LDA run on HgAgCuSiTe4 (I-4) finished: unit cell volume = 448.4 Å³, number of formula units Z = 2
r2SCAN run on Ta63SbN64 (Fm-3m) finished: cell volume V = 5514 Å³, number of formula units Z = 4
r2SCAN run on Mn2ZnN2 (P6_3/mmc) finished: cell volume V (10 atoms) = 117.5 Å³, volume per atom = 11.75 Å³
PBEsol run on Fe2B (C2/m) finished: conventional cell volume = 105.6 Å³, number of atoms in the cell = 12
PBEsol run on Cd (R-3m) finished: unit cell volume (hexagonal axes) = 63.31 Å³, number of atoms in the cell = 3
r2SCAN+rVV10 run on NbTeI (R3m) finished: volume of the conventional unit cell (hexagonal axes) = 250.5 Å³, number of atoms in the cell = 9
r2SCAN+U run on W8HgCu7O32 (C2) finished: unit cell volume (96 atoms) = 1074 Å³, volume per atom = 11.19 Å³
r2SCAN run on CuFeC (P-1) finished: unit cell volume (Z = 24) = 795.6 Å³